DFT results

r2SCAN+rVV10 predicts that ordered Cs₀.₂K₀.₈Br (Immm, No. 71) has an effective mass of holes in the b direction of 0.91 m₀, a mh* (∥ a) of 6.9 m₀ and an effective hole mass along the crystallographic c axis of 8.6 m₀.
r2SCAN+U gives Rb₃WI₂F₆ (C2/m, No. 12) an effective mass of holes in the b direction of 1.5 m₀ and an effective hole mass along the crystallographic c axis of 4.8 m₀.
DFT-r2SCAN predicts that CuPO₃F (P1̄, No. 2) has an effective hole mass along a direction 3° from the a axis of 17 m₀.
DFT-r2SCAN predicts that RbK(OH)₂ (I4/m, No. 87) has an in-plane (ab) hole effective mass of 11 m₀ and an effective hole mass along the crystallographic c axis of 19 m₀.
DFT-r2SCAN gives RbCuZnF6 (Imma) a mh* (∥ a) of 1.1 m₀, an effective hole mass along the crystallographic c axis of 3.9 m₀ and an effective mass of holes in the b direction of 7.8 m₀.
DFT-r2SCAN predicts that ordered Ga₀.₅Al₀.₅P (P4̄m2, No. 115) has an in-plane (ab) hole effective mass of 0.50 m₀ and an effective hole mass along the crystallographic c axis of 0.53 m₀.
DFT-r2SCAN predicts that Ag₄ZnF₆ (P4/mnc, No. 128) has an in-plane (ab) hole effective mass of 5.0 m₀ and an effective hole mass along the crystallographic c axis of 12 m₀.
r2SCAN+rVV10 gives Mg2CdSnCl8 (P2/m) a hole eff. mass (2° from [101̄]) of 0.54 m₀, an effective mass of holes in the b direction of 1.4 m₀ and a hole eff. mass (5° from [101]) of 13 m₀.
r2SCAN+rVV10 predicts that C18H14ClNO2 (P21) has an effective mass of holes in the b direction of 5.6 m₀ and a m* of holes at 2° from the c-axis of 6.1 m₀.
r2SCAN+rVV10 predicts that K₄AuICl₂ (P2/m, No. 10) has an effective mass of holes in the b direction of 0.84 m₀ and a mh* (∥ a) of 3.0 m₀.
DFT-r2SCAN predicts that Rb2Li2HfS4 (C2/m) has an effective mass of holes in the b direction of 0.40 m₀ and a mh* (∥ a) of 1.5 m₀.
DFT-r2SCAN predicts that K3PaV2S6 (C2/m) has a hole effective mass mh* at 21° from the (100) normal of 24 m₀ and a mh* perpendicular to that direction of 34 m₀.
r2SCAN+rVV10 predicts that Rb₃Nd₂TbTe₆ (C2/m, No. 12) has an effective mass of holes in the b direction of 0.39 m₀, a mh* (∥ a) of 0.39 m₀ and an effective mass of holes along c* of 2.4 m₀.
DFT-r2SCAN gives CsEuZnO₃ (Cmcm, No. 63) a mh* (∥ a) of 1.1 m₀ and an effective hole mass along the crystallographic c axis of 9.1 m₀.
r2SCAN+rVV10 predicts that C₆H₁₄O₉ (C2/c, No. 15) has a m* of holes at 15° from the c-axis of 4.1 m₀, a hole effective mass mh* at 15° from the (100) normal of 6.3 m₀ and an effective mass of holes in the b direction of 13 m₀.
DFT-r2SCAN predicts that Rb₃TlO₃ (C2/m, No. 12) has a hole eff. mass (5° from [101]) of 5.0 m₀, an effective mass of holes in the b direction of 11 m₀ and a hole eff. mass (2° from [101̄]) of 15 m₀.
r2SCAN+rVV10 gives BaGa₂SiSe₆ (P1, No. 1) a hole effective mass at 21° from the normal to the ac plane of 0.66 m₀, a hole eff. mass (24° from [11̄1]) of 2.1 m₀ and a hole eff. mass (18° from [101̄]) of 2.5 m₀.
DFT-r2SCAN gives PaTiO4 (P2/c) a hole effective mass mh* at 10° from the (100) normal of 15 m₀ and a m* of holes at 10° from the c-axis of 44 m₀.
r2SCAN+rVV10 predicts that K₂PdTeS (Imm2, No. 44) has a mh* (∥ a) of 0.66 m₀, an effective hole mass along the crystallographic c axis of 1.6 m₀ and an effective mass of holes in the b direction of 16 m₀.
r2SCAN+rVV10 gives ZnScInTe₃ (Pnma, No. 62) an effective hole mass along the crystallographic c axis of 0.34 m₀, an effective mass of holes in the b direction of 0.48 m₀ and a mh* (∥ a) of 1.0 m₀.
r2SCAN+rVV10 gives K₄OSe (P2₁/c, No. 14) an effective mass of holes in the b direction of 3.7 m₀, a hole effective mass mh* at 2° from the (001) normal of 6.9 m₀ and an effective hole mass along a direction 2° from the a axis of 10 m₀.
r2SCAN+rVV10 gives Cs₃KSb₂O₅ (Cm, No. 8) an effective hole mass along a direction 20° from the a axis of 1.3 m₀, an effective mass of holes in the b direction of 3.3 m₀ and a hole effective mass mh* at 20° from the (001) normal of 3.4 m₀.
r2SCAN+rVV10 predicts that SrSn2O3 (Pcca) has an effective mass of holes in the b direction of 2.0 m₀, a mh* (∥ a) of 2.5 m₀ and an effective hole mass along the crystallographic c axis of 7.2 m₀.
DFT-r2SCAN gives Rb2CdHf3O8 (R3m) an in-plane (ab) hole effective mass of 1.3 m₀ and an effective hole mass along the crystallographic c axis of 6.6 m₀.
DFT-r2SCAN predicts that Ag₂RhV₂S₆ (P1̄, No. 2) has a hole effective mass at 16° from the normal to the ac plane of 3.9 m₀, a hole eff. mass (15° from [101̄]) of 8.1 m₀ and a hole eff. mass (11° from [101]) of 24 m₀.
DFT-r2SCAN gives Cs₂Al₂Sb₂O₇ (P3̄m1, No. 164) an in-plane (ab) hole effective mass of 7.1 m₀.
r2SCAN+rVV10 predicts that C₁₂H₁₅N₅O₅ (P1̄, No. 2) has a hole effective mass mh* at 4° from the (001) normal of 5.0 m₀, an effective hole mass along a direction 8 degrees from the crystallographic b axis of 11 m₀ and a hole effective mass mh* at 9° from the (100) normal of 25 m₀.
r2SCAN+rVV10 predicts that SrPbSe₂ (P4/mmm, No. 123) has an in-plane (ab) hole effective mass of 0.17 m₀ and an effective hole mass along the crystallographic c axis of 0.22 m₀.
DFT-r2SCAN predicts that Ca₃GaN₃ (P2₁/c, No. 14) has an effective mass of holes in the b direction of 3.2 m₀, a hole eff. mass (17° from [101̄]) of 4.2 m₀ and a hole eff. mass (2° from [101]) of 13 m₀.
DFT-r2SCAN predicts that Mg₃As₂ (P4₂/nmc, No. 137) has an in-plane (ab) hole effective mass of 0.91 m₀ and an effective hole mass along the crystallographic c axis of 1.2 m₀.
DFT-r2SCAN predicts that RaSrO₂ (R3̄m, No. 166) has an in-plane (ab) hole effective mass of 2.1 m₀ and an effective hole mass along the crystallographic c axis of 2.6 m₀.
DFT-r2SCAN predicts that EuPaO₄ (R3̄m, No. 166) has an in-plane (ab) hole effective mass of 5.7 m₀.